{"compound": "Cs3Rb5Se4", "space_group": "Pm", "method": "r2SCAN", "unit-cell volume [Å³]": 500.0, "number of atoms in the cell": 12}
{"compound": "NaPF6", "space_group": "Fm-3m", "method": "r2SCAN", "unit-cell volume (32 atoms) [Å³]": 467.2}
{"compound": "wurtzite CdTe", "space_group": "P6_3mc", "method": "PBE", "unit-cell volume [Å³]": 145.1, "number of formula units Z": 2}
{"compound": "CdI2-type HfSe2", "method": "SCAN+rVV10", "unit-cell volume (3 atoms) [Å³]": 74.97}
{"compound": "BaC2", "space_group": "C2/c", "method": "PET-MAD-S 1.6 (machine-learned potential)", "unit-cell volume (12 atoms) [Å³]": 281.5, "volume per atom [Å³]": 23.46}
{"compound": "NaRuBi2O6", "space_group": "P2_1/c", "method": "SevenNet-l3i5 (machine-learned potential)", "remark": "not the ground state", "unit-cell volume (Z = 2) [Å³]": 281.7, "volume per atom [Å³]": 14.08}
{"compound": "Cd3MnO4", "space_group": "I4/mmm", "method": "r²SCAN+U", "unit-cell volume [Å³]": 201.1, "number of formula units Z": 2}
{"compound": "PtB2", "space_group": "R-3m", "method": "r2SCAN", "unit-cell volume (hexagonal axes) [Å³]": 189.5, "number of formula units Z": 6, "volume per atom [Å³]": 10.53}
{"compound": "Sr3RhSb3", "space_group": "C2/m", "method": "r²SCAN+rVV10", "unit-cell volume (Z = 4) [Å³]": 846.4}
{"compound": "LaPdIn5", "space_group": "P4/mmm", "method": "r²SCAN+rVV10", "unit-cell volume (Z = 1) [Å³]": 170.0}
{"compound": "Hg4Te3Se", "space_group": "Pm", "method": "r²SCAN+D3(BJ)", "unit-cell volume [Å³]": 255.1, "number of formula units Z": 1, "volume per atom [Å³]": 31.89}
{"compound": "Pt2RhGe", "space_group": "Fmmm", "method": "r2SCAN", "unit-cell volume [Å³]": 472.6, "number of atoms in the cell": 32, "volume per atom [Å³]": 14.77}
{"compound": "Pt2AgAuGa4", "space_group": "Pm", "method": "PET-OMat-S (machine-learned potential)", "unit-cell volume (8 atoms) [Å³]": 139.0}
{"compound": "InAlPAs", "space_group": "Pmm2", "method": "revPBE+D3(BJ)", "unit-cell volume [Å³]": 94.67, "number of atoms in the cell": 4, "volume per atom [Å³]": 23.67}
{"compound": "Bi5SbS3Te6", "space_group": "Cm", "method": "r²SCAN+D3(BJ)+SOC", "unit-cell volume (30 atoms) [Å³]": 954.1}
{"compound": "InAl4N5", "space_group": "Cmc2_1", "method": "HSE06", "unit-cell volume [Å³]": 449.2, "number of formula units Z": 4}
{"compound": "IrSi2", "space_group": "Cmce", "method": "r2SCAN", "unit-cell volume [Å³]": 352.6, "number of atoms in the cell": 24}
{"compound": "CrTa4VB6", "space_group": "P2/m", "method": "MACE-MPA-0 (machine-learned potential)", "unit-cell volume [Å³]": 134.8, "number of atoms in the cell": 12}
{"compound": "B3PAsSb", "space_group": "P3m1", "method": "PBE", "unit-cell volume (6 atoms) [Å³]": 88.02}
{"compound": "C28H24Cl2CuN16O8", "space_group": "P-1", "method": "r²SCAN+rVV10", "unit-cell volume (79 atoms) [Å³]": 786.8}
{"compound": "Zr4Rh4Si7", "space_group": "I4/mmm", "method": "r2SCAN", "unit-cell volume [Å³]": 927.0, "number of atoms in the cell": 60}
{"compound": "rhombohedral Bi2Se3", "method": "rev-vdW-DF2", "unit-cell volume (hexagonal axes) [Å³]": 435.8, "number of formula units Z": 3}
{"compound": "anatase TiO2", "method": "r²SCANh", "unit-cell volume (12 atoms) [Å³]": 135.6}
{"compound": "Sr3LaScAs4", "space_group": "P21/m", "method": "r2SCAN", "unit-cell volume (Z = 8) [Å³]": 2176, "volume per atom [Å³]": 30.22}